{"compound": "B20 CrSi", "lab value": "formation enthalpy = -53.3 kJ/mol (298 K, Knudsen effusion mass spectrometry)", "method": "DFT (r2SCAN)", "E_form [eV atom⁻¹]": -0.10}
{"compound": "Na₂SbF₅", "space_group": "P2₁2₁2₁", "method": "DFT (r2SCAN)", "E_form [eV atom⁻¹]": -2.78}
{"compound": "YCu₃O₂(SeO₃)₂Cl", "space_group": "Pmmn", "method": "DFT (r2SCAN)", "E_form [eV atom⁻¹]": -1.38}
{"compound": "Ca2CuSi", "space_group": "R3m", "method": "r2SCAN+rVV10", "E_form [eV atom⁻¹]": -0.38}
{"compound": "Y₂ZrCu", "space_group": "P4/mmm", "method": "DFT (r2SCAN)", "E_form [eV atom⁻¹]": -0.02}
{"compound": "Al₃PAs₂", "space_group": "Immm", "method": "r2SCAN+D4", "E_form [eV atom⁻¹]": -0.31}
{"compound": "NaZnHTe", "space_group": "P21/m", "method": "r2SCAN+rVV10", "E_form [eV atom⁻¹]": -0.48}
{"compound": "Ir₃Ga", "space_group": "Cmmm", "method": "DFT (r2SCAN)", "E_form [eV atom⁻¹]": -0.16}
{"compound": "Al(SH)S", "space_group": "Pm", "method": "r2SCAN+rVV10", "E_form [eV atom⁻¹]": -0.81}
{"compound": "Ti₈Hg", "space_group": "I4/mmm", "method": "r2SCAN+SOC", "E_form [eV atom⁻¹]": -0.04}
{"compound": "LaPtGaAl₂", "space_group": "I4mm", "method": "DFT (r2SCAN)", "E_form [eV atom⁻¹]": -0.99}
{"compound": "Ta₅VPd₄", "space_group": "Cmmm", "method": "rev-vdW-DF2", "remark": "doubtful: it includes the strain energy of another functional's geometry", "E_form [eV atom⁻¹]": -0.28}
{"compound": "ScSnN₂", "space_group": "P4/mmm", "method": "WC", "remark": "doubtful: it includes the strain energy of another functional's geometry", "E_form [eV atom⁻¹]": -0.91}
{"compound": "MgHgSe₂", "space_group": "P3m1", "method": "DFT (r2SCAN)", "E_form [eV atom⁻¹]": -0.85}
{"compound": "CsGeB₃O₇", "space_group": "Pna2₁", "method": "rVV10", "E_form [eV atom⁻¹]": -2.33}
{"compound": "LaZr₃N₅", "space_group": "Cmcm", "method": "DFT (r2SCAN)", "E_form [eV atom⁻¹]": -1.83}